Simulation summary

SmOCl (samarium oxide chloride) (No. 129), 600 K / r²SCAN / intragranular κ_lat along the a axis (grain size 100 nm): 3.4 W/(m·K) / b-axis lattice thermal conductivity of a single 100 nm grain: 3.4 W/(m·K) / c-axis lattice thermal conductivity of a single 100 nm grain: 0.82 W/(m·K)
BaSi2O5 (barium disilicate) (No. 15), V_Ba center, frac. coords [0.16, 0.45, 0.44], Wyckoff symbol 8f / r2SCAN with HSE06 band edges (remark: further charges may be stable) / (-2/-1) level relative to the valence band maximum: 2.49 eV / (-2/-1) level's depth below the conduction band minimum: 4.08 eV
CaRh2B2 (I4/mmm) / r²SCAN / plasma energy: 1.94 eV / r.m.s. Fermi speed: 5.28 ×10⁵ m/s / bulk resistivity × electron mean free path: 72.6 ×10⁻¹⁶ Ω m² / minimum plasma frequency: 1.61 eV / ħω_p (max): 2.08 eV / ρ0λ along the best axis: 65.7 ×10⁻¹⁶ Ω m²
28.2In2O3-47.4ZnO-24.4SiO2 glass (mol%) / r2SCAN+rVV10 (remark: a learned potential made the glass) / dens.: 5.579 g/cc / Young's modulus E: 92.826 GPa / average cation coordination: 4.817 / average bond length: 2.021 Å / ΔEf: -1.991 eV/atom
Mg2SnGeO6 (No. 146) / LDA (remark: doubtful: it includes the strain energy of another functional's geometry) / ΔE_mix vs. R-3 MgGeO3 and R-3 MgSnO3: 11.28 meV atom⁻¹
Ti4GaC2 (Cmcm) / r2SCAN+rVV10, for the best-conducting or the mean polarisation (remark: above a zero of ε1 at 1.23 eV that is too damped to count) / lowest plasmon energy ħω_p (highest-conductivity or averaged polarization): 18.90 eV
Ba6Co5O15 (No. 1) / HSE06 / calculated Eg (direct): 2.56 eV
Zr2Rh5Sn (No. 55) / r²SCAN / calculated band gap: 0.00 eV
Ge4Se9 (Pca21), Sb on Se's site, site 4a at 0.15 0.34 0.48 / r2SCAN+rVV10 with HSE06 band edges / (0/+1) level relative to the valence band maximum: 0.69 eV / (0/+1) level's depth below the conduction band minimum: 1.58 eV / (-1/0) level relative to the valence band maximum: 1.61 eV / (-1/0) level's depth below the conduction band minimum: 0.66 eV
Y3ZnN (No. 221) / r²SCAN / 4d orbital population per Y atom (occupied states): 2.0 / centroid of the occupied Y 4d PDOS (EF = 0): -1.58 eV / 3d orbital population per Zn atom (occupied states): 9.9 / centroid of the occupied Zn 3d PDOS (EF = 0): -6.32 eV / 2p orbital population per N atom (occupied states): 4.2 / centroid of the occupied N 2p PDOS (EF = 0): -3.71 eV
Ti3AlN (No. 63) / r²SCAN / CIELAB lightness L*: 76 / CIELAB red-green coordinate a*: 1 / b* (CIELAB color): 2 / C* (CIELAB color): 2
Ba2ScSbO6 (No. 225) / diffusion Monte Carlo on cohesion (with LDA's fixed nodes, against r2SCAN) / diffusion Monte Carlo correction to the cohesive energy: -0.07 eV/atom
LiCdInSe3 (No. 8), under biaxial strain of +3% in the (010) plane / PBEsol / volume: 27.5 Å3/atom
NaAgPuSe3 (No. 63) / HSE06 / calculated band gap: 0.87 eV
Na2PdH6 (Fm-3m) / PBEsol / hole effective mass mh* harmonically averaged over directions: 0.940 m₀ / G_VRH: 15.93 GPa / Hill-averaged Young's modulus: 39.02 GPa / elastic tensor component C11: 42.84 GPa / elastic tensor component C12: 14.02 GPa
SrAu2InGa (No. 129) / r²SCAN / plasma energy: 5.07 eV / r.m.s. Fermi speed: 7.38 ×10⁵ m/s / bulk resistivity × electron mean free path: 14.5 ×10⁻¹⁶ Ω m² / minimum plasma frequency: 3.29 eV / ħω_p (max): 5.75 eV / ρ0λ along the best axis: 11.1 ×10⁻¹⁶ Ω m²